Calculated properties

- triclinic MgIn2SeS3 in P1: DFT (LDA) unit-cell volume 173.3 Å³, number of formula units Z 1
- orthorhombic Ca3FeAs3 in Pnma: DFT-r2SCAN unit-cell volume (Z = 4) 674.2 Å³
- cubic CsW2N6 in Fd-3m: DFT-PBE unit-cell volume 1236 Å³, number of formula units Z 8
- orthorhombic Ti3V2Al in Cmmm: PET-MAD-S 1.6 (machine-learned potential) (remark: doubtful: it relaxed to a cell whose proportions differ from the given one's by over 8%) unit-cell volume (Z = 2) 186.5 Å³, volume per atom 15.54 Å³
- TiCr5Ga2 in P-4m2: DFT-PBEsol unit-cell volume 97.73 Å³, number of atoms in the cell 8
- ilmenite-type LiTaO3: r2SCAN+U unit-cell volume (hexagonal axes, 30 atoms) 335.1 Å³
- VPtS2Se2 in P3m1: r2SCAN+D3(BJ) unit-cell volume (6 atoms) 118.0 Å³
- tetragonal LaCoBeP2 in I-4m2: DFT-r2SCAN unit-cell volume 157.3 Å³, number of atoms in the cell 10
- tetragonal Sr2FeO2F2 in I4/mmm: DFT-r2SCAN unit-cell volume (14 atoms) 205.9 Å³, volume per atom 14.71 Å³
- orthorhombic SrLa4Al4TiO15 in Pmma: DFT-r2SCAN unit-cell volume 554.0 Å³, number of atoms in the cell 50
- B1 CsH: WC unit-cell volume (Z = 4) 246.1 Å³, volume per atom 30.77 Å³
- monoclinic As4Se4IBr3 in Cm: HSE06+D3(BJ) unit-cell volume 625.4 Å³, number of formula units Z 2
- MgCdSn2As4 in I-4: HISS unit-cell volume (16 atoms) 440.4 Å³, volume per atom 27.53 Å³
- cubic Y3Al3Ti2O12 in Ia-3d: DFT-r2SCAN unit-cell volume 1838 Å³, number of atoms in the cell 160
- monoclinic Sc6Bi3TeS2 in C2/m: DFT-r2SCAN unit-cell volume 561.9 Å³, number of formula units Z 2
- orthorhombic ZrNb in Cmmm: DFT-r2SCAN unit-cell volume 80.69 Å³, number of atoms in the cell 4
- orthorhombic Ba2IrRuIn4 in Amm2: DFT-r2SCAN unit-cell volume 421.8 Å³, number of atoms in the cell 16
- GaAl2As3 in Cc: DFT-r2SCAN unit-cell volume 548.4 Å³, number of formula units Z 4, volume per atom 22.85 Å³
- LaPtGeH in I41md: DFT-PBE unit-cell volume (16 atoms) 281.9 Å³, volume per atom 17.62 Å³
- alpha-quartz BeF2 in P3121: r2SCAN+rVV10 unit-cell volume (Z = 3) 94.05 Å³, volume per atom 10.45 Å³
- tetragonal CdPdAu6 in I4/mmm: DFT-PBEsol unit-cell volume (Z = 2) 270.2 Å³
- orthorhombic Sr2Ca2MgZn3 in Fmmm: DFT-PBEsol unit-cell volume 1746 Å³, number of formula units Z 8
- orthorhombic Mo2Sn3Si in Fmm2: DFT-HSE06 unit-cell volume 459.2 Å³, number of atoms in the cell 24, volume per atom 19.13 Å³
- trigonal SrCd2As2 in P-3m1: DFT-PBEsol unit-cell volume (5 atoms) 125.4 Å³
- CsRbLi4AsP in Pmm2: PET-MAD-S 1.6+D3(BJ) (machine-learned potential) unit-cell volume 194.5 Å³, number of atoms in the cell 8
- Pt3AuAs8 in R-3: DFT-r2SCAN unit-cell volume (hexagonal axes, 36 atoms) 671.4 Å³
- trigonal Zr2InTe3 in P-3m1: DFT (LDA) unit-cell volume 161.2 Å³, number of atoms in the cell 6, volume per atom 26.87 Å³
- Nowotny–Juza LiZnN: DFT-PBE unit-cell volume (12 atoms) 119.2 Å³, volume per atom 9.930 Å³
- CaNi4O8 in R-3m: DFT-r2SCAN unit-cell volume (hexagonal axes) 462.5 Å³, number of atoms in the cell 39
- tetragonal CsSn2Cl5 in I4/mcm: DFT-PBE unit-cell volume (32 atoms) 1060 Å³
- trigonal CSi3 in P3m1: PET-OMat-S (machine-learned potential) unit-cell volume (4 atoms) 59.06 Å³, volume per atom 14.76 Å³
- tetragonal HfCo3Al2 in P4/mmm: DFT-r2SCAN unit-cell volume (6 atoms) 75.70 Å³